Formula; Symmetry; Functional; Average interband contribution to Im(ε) in the 800–2500 nm range
Hf₃Cu₄Ga₄; Immm; r2SCAN meta-GGA; 34
MgPt₂; Pnma; r2SCAN meta-GGA; 55